DFT results

crystal; space group; theory; result
ZrTiPd2Si2; R3m; DFT (r2SCAN); "volume of the unit cell (hexagonal axes) 318.6 Å³; number of formula units Z 3"
EuAl2Si2; P-3m1; DFT (r2SCAN); "cell volume 107.2 Å³; number of atoms in the cell 5"
La2CdSb4; P-4m2; DFT (r2SCAN); "unit cell volume (7 atoms) 215.2 Å³; volume per atom 30.74 Å³"
zinc-blende LiI; -; DFT (r2SCAN); "unit-cell volume 263.6 Å³; number of atoms in the cell 8"
CuSbS; Pnma; SevenNet-0 (machine-learned potential); "unit-cell volume 273.8 Å³; number of formula units Z 4; volume per atom 22.81 Å³"
MgAlInS4; P222; r2SCAN+D3(BJ); "volume of the unit cell (7 atoms) 161.7 Å³; volume per atom 23.10 Å³"
LiRh3O6; P2/m; DFT (r2SCAN); "volume of the unit cell 451.2 Å³; number of formula units Z 4"
Ag2MoS4; I-42m; DFT (PBE); "volume of the conventional unit cell 399.6 Å³; number of formula units Z 2"
orthorhombic Ni2Si; -; DFT (PBEsol); "unit cell volume 127.4 Å³; number of formula units Z 4"
V3Ge; Cmcm; DFT (r2SCAN); unit-cell volume (16 atoms) 213.3 Å³
Sc2Ir5AlB2; P4/mbm; DFT (r2SCAN); "cell volume 265.0 Å³; number of atoms in the cell 20"
zinc-blende GaP; -; MS2; unit-cell volume (8 atoms) 165.7 Å³